Simulation summary

Crystal  Space group  Method  Largest DMFT instantaneous on-site magnetic moment (z component) [μB]  Largest persistent on-site moment along one axis in the paramagnetic DMFT solution [μB]  DMFT band gap in the paramagnetic phase [eV]
KLaTcO4  C2/m  PBEsol+DMFT at 600 K, paramagnetic  2.79  2.5  0.8
ilmenite-type MnGeO$_{3}$  -  PBEsol+DMFT at 600 K, paramagnetic  4.87  4.9  3.8